DFT results

## tetragonal SnSiC2 in No. 115
WC results
remark: doubtful: it includes the strain energy of another functional's geometry
ΔH_mix relative to SiC (F-43m) and SnC (F-43m): 100.8 meV atom⁻¹